PBEsol predicts that CdTe in P42/mnm has a unit-cell volume of 289.7 Å³ and a number of atoms in the cell of 8.
r2SCAN predicts that Na₂TmReN₄ in #31 has a volume of the conventional unit cell of 251.8 Å³, a number of atoms in the cell of 16 and a volume per atom of 15.74 Å³.
r2SCAN gives SrI₂ in #225 a cell volume V of 520.1 Å³ and a number of formula units Z of 4.
r2SCAN gives Sc₃HfAs₄ in #221 a volume of the conventional unit cell (8 atoms) of 161.4 Å³.
PET-OMat-S (machine-learned potential) predicts that B4P2AsSb in Amm2 has a unit cell volume (Z = 2) of 221.6 Å³.
PBE gives RbCaCl3 in Pm-3m a unit cell volume of 160.3 Å³ and a number of formula units Z of 1.
r2SCAN+rVV10 predicts that Cs₄RaU₃O₁₂ in #42 has a cell volume V of 1650 Å³ and a number of formula units Z of 4.
PBE gives ReMn₃ in #223 a conventional cell volume of 99.76 Å³, a number of atoms in the cell of 8 and a volume per atom of 12.47 Å³.